monoclinic C7H13N3O3 (space group P21, no. 4) by r2SCAN+rVV10 -> second-order elastic constant C11 28.2 GPa, second-order elastic constant C12 4.8 GPa, second-order elastic constant C13 11.1 GPa, second-order elastic constant C22 22.7 GPa, second-order elastic constant C23 7.8 GPa, second-order elastic constant C33 43.0 GPa
amorphous Si90Al10 oxide by r2SCAN (remark: a learned potential made the glass) -> formation energy -2.907 eV per atom
hexagonal CaRe9Ru50 (space group P-62m, no. 189) by r2SCAN -> shear modulus μ 195 GPa, elastic modulus (E) 489 GPa
monoclinic WRu2 (space group C2/m, no. 12) by r2SCAN -> ⟨V_Bader⟩(W) 14.0 Å3, ⟨V_Bader⟩(Ru) 14.5 Å3
orthorhombic BaCaMgP2 (space group Cmc21, no. 36) by DD-r2SCANH with spin-orbit coupling -> offset of the lowest direct gap above the band gap computed with DD-r²SCANH 0.20 eV
monoclinic C6H5Ag2BrO5S (space group P21/c, no. 14) by HSE06 -> calculated bandgap energy 3.54 eV
orthorhombic Mg6RhAg5 (space group Immm, no. 71) by r2SCAN -> bare plasma frequency ωpl 6.28 eV, root mean square (RMS) electron velocity on the Fermi surface 8.91 ×10⁵ m/s, product of resistivity and mean free path 11.7 ×10⁻¹⁶ Ω m², minimum plasma frequency 5.65 eV, plasma frequency along the direction where it is highest 6.68 eV, product of bulk resistivity and mean free path (ρ0λ) along the optimal axis 10.4 ×10⁻¹⁶ Ω m²
PtGa2/aluminum antimonide (001) Schottky contact by r2SCAN with HSE06 band edges (remark: this method failed a lab check: a barrier's change between two contacts on one III–V crystal; this method failed a lab check: a barrier's change between two nitrides or other such compounds on Si or Ge) -> electron injection barrier 0.566 eV, hole injection barrier 1.01 eV
NiRh2Pt6 (space group C2/m) by r2SCAN -> net magnetization 0.41 T, spin polarization at the Fermi level -11 %
monoclinic Ca2BiScO6 (space group P21/c, no. 14) by HSE06 -> κL along a at room temperature (HSE06, BTE) 3.99 W/m-K, HSE06-BTE κl ∥ b at room temperature 3.87 W/m-K, phonon thermal conductivity along c at room temperature from Boltzmann transport calculations with the HSE06 hybrid functional 4.31 W/m-K, κ-weighted median phonon MFP (HSE06, BTE, 300 K) 40.2 nm, average isotopically pure lattice thermal conductivity at room temperature (BTE, HSE06) 4.14 W/m-K, 4ph share of the total scattering rate of heat-carrying phonons at room temperature (HSE06 phonon BTE) 11.4 %
tetragonal MgTi2CrIr2Al2 (space group P-4m2, no. 115) by r2SCAN -> net magnetization 0.10 T, spin polarization at the Fermi level 98 %
monoclinic K2PmPuTe4 (space group P2/m, no. 10) by r2SCAN+rVV10 shifted to the HSE06 gap (remark: 4f levels left out) -> calculated onset–gap separation (E_onset − E_gap) 0.17 eV, lowest photon energy with direct absorption coefficient α_dir ≥ 10 μm⁻¹ 2.69 eV, α at 589 nm (direct transitions only) 1.6 per μm, ideal solar conversion efficiency of a 0.5 micron thick PV cell without phonon-assisted absorption 20.3 %
tetragonal RbK2AgO (space group P4/mmm, no. 123) by r2SCAN+rVV10 shifted to the HSE06 gap -> calculated onset–gap separation (E_onset − E_gap) 0.15 eV, lowest photon energy with direct absorption coefficient α_dir ≥ 10 μm⁻¹ 2.13 eV, α at 589 nm (direct transitions only) 9.9 per μm, ideal solar conversion efficiency of a 0.5 micron thick PV cell without phonon-assisted absorption 28.2 %
tetragonal Zr4PdGa (space group I422, no. 97) by r2SCAN -> Pd–Ga nearest-neighbor distance 2.65 Å, Zr–Ga nearest-neighbor distance 2.88 Å
rhombohedral InAl6P7 (space group R3m, no. 160) by HSE06 -> cell parameter a 3.909 Å, lattice constant c 67.12 Å, density ρ 2.767 g/cc, nearest-neighbor distance averaged over all atoms 2.375 Å, shortest Al nearest-neighbour distance 2.351 Å, maximum distance from Al to its first-shell neighbors 2.386 Å
LiAgGa2Te4 (space group I-4) by r2SCAN -> frequency of the lowest Γ-point optical mode (negative values denote imaginary frequencies) 39.05 cm⁻¹, direction-averaged optical dielectric constant 8.027, mean long-wavelength refractive index 2.833
Al0.3125Ga0.6875As0.0625Sb0.9375/InAs0.875Sb0.125 on GaSb(110) by HSE06 + spin-orbit coupling -> conduction band offset (second layer relative to the first layer) -1.084 eV, valence band offset (first layer relative to the second layer) 0.292 eV, calculated bandgap of the first layer 0.939 eV, calculated bandgap of the second layer 0.147 eV
monoclinic Na2Cr2SnS6 (space group C2/m, no. 12) by r2SCAN -> splitting between the top valence band and the next same-spin band 0.00 eV
trigonal ZrTiSe2Te2 (space group P3m1, no. 156), at 1.5 GPa by r2SCAN+rVV10 -> DOS within ~0.2 eV of EF 0.282 states/eV per atom
Y6InSe3S2 (space group C2/m) by r2SCAN -> optical reflectivity R at 450 nm 31 %, optical reflectivity R at 550 nm 38 %, optical reflectivity R at 633 nm 45 %, optical reflectivity R at 650 nm 47 %
Li4MgZn3N4 (space group P-43m), N vacancy by a hydrogen-like model (on r2SCAN's band mass) (remark: a hydrogen-like estimate) -> depth of the defect donor level from the conduction band edge (HSE06 hybrid functional) 0.02 eV
tetragonal Zr4Ti4Ag3Hg (space group I4mm, no. 107) by SevenNet-l3i5 (machine-learned potential) -> cell volume per atom 19.7 A^3/atom
cubic Lu2RuRh (space group Fm-3m, no. 225) by r2SCAN -> average QTAIM charge of Lu 1.48 e, average QTAIM charge of Ru -1.45 e, average QTAIM charge of Rh -1.52 e
orthorhombic Rb2Hg3S4 (space group Ibam, no. 72), interstitial S, in the growth that favours it most by r2SCAN+rVV10 with HSE06 band edges -> ΔHf (EF = E_VBM + Eg/2) 0.84 eV